Computed values

Crystal, Space group, Case, Method, Cubic force at classical thermal amplitudes (% of harmonic), 100 × τ_4ph⁻¹/τ_total⁻¹ for heat-carrying modes, Wigner coherence term as a percentage of total κ_L
MnGa₄O₈, C2/m, absolute temperature 600 K, r2SCAN+U, 20, 10, 7